Simulation summary

| crystal | symmetry | case | functional | remark | result |
|---|---|---|---|---|---|
| rhombohedral La4Mg intermetallic | R-3m | - | r2SCAN meta-GGA | - | calculated bandgap 0.00 eV |
| double perovskite Sr2YBiO6 | - | - | GW (G0W0 from r²SCAN) | - | calculated Eg^dir 4.60 eV; quasiparticle residue at the top of the valence band 0.75; spectral weight of the quasiparticle peak at the CBM 0.80; calculated E_gap with SO coupling 4.47 eV; calculated smallest direct gap including spin–orbit coupling (SOC) 4.64 eV |
| monoclinic rubidium hexacyanocobaltate(III) | P21/c | - | r2SCAN meta-GGA | - | nearest-neighbour bond length d(C–N) 1.16 Å; nearest-neighbour bond length d(Co–C) 1.87 Å; nearest-neighbour bond length d(Rb–N) 2.92 Å |
| rhombohedral InGaO3 (indium gallium oxide) | R-3 | interstitial gallium | r²SCAN with HSE06 band edges | further charges may be stable | (+3/+2) CTL above the VBM 3.27 eV; (+3/+2) CTL below the CBM 0.15 eV; (+2/+1) CTL above the VBM 3.35 eV; (+2/+1) CTL below the CBM 0.07 eV; (+1/0) CTL above the VBM 3.40 eV; (+1/0) CTL below the CBM 0.02 eV |
| hexagonal InPbSb (indium lead antimonide) | P63mc | on the lattice of InSnSb | r²SCAN+rVV10 | - | near-Fermi-level density of states (DOS, window half-width ≈ 0.2 eV) 0.368 states/eV per atom |
| monoclinic IGZO | P2/m | gallium vacancy defect paired with substitutional lithium on the zinc site, an ordered alloy | r2SCAN meta-GGA | Li_Zn–v_Ga(-3) can rearrange into a lower defect; Li_Zn–v_Ga(-4) can rearrange into a lower defect; Li_Zn–v_Ga(-4) may not be converged; Li_Zn–v_Ga can rearrange into a lower defect | (-3/-4) CTL above the VBM 1.53 eV |
| β-copper pyrovanadate | C2/c | at 300 K | r2SCAN meta-GGA | - | ρc_v 2.31 MJ/(m³ K) |
| tetragonal Cu2ZnTiS4 (copper zinc titanium sulfide) | I-42m | at 300 K | r2SCAN meta-GGA | - | median mean free path of heat-carrying phonons 110 nm; median phonon group velocity (heat-carrying modes) 2.3 km s⁻¹; median relaxation time of heat-carrying phonons 44 ps |
| K2ScCl5 | P4/mmm | - | WC | without LO-TO splitting | top zone-centre optical mode 338 1/cm |
| Mg2NiAu3 | R-3m | - | EAM (force field) | - | softest optical mode frequency at q = 0 (negative if unstable) 44.49 1/cm |
| FeCl2·2H2O | C2/m | (001) surface, ending in Cl over 2 H | r²SCAN+U+rVV10 | - | sphere-integrated magnetisation of the outermost iron atoms 3.42 μ_B |
| monoclinic InAl2Sb3 (indium aluminum antimonide) | Cc | n-type carriers | r²SCAN + SOC | - | peak relaxation-time-normalized power factor at 300 K 23 ×10¹⁰ W/(m K² s); peak relaxation-time-normalized power factor at 600 K 67 ×10¹⁰ W/(m K² s); peak relaxation-time-normalized power factor at 900 K 110 ×10¹⁰ W/(m K² s) |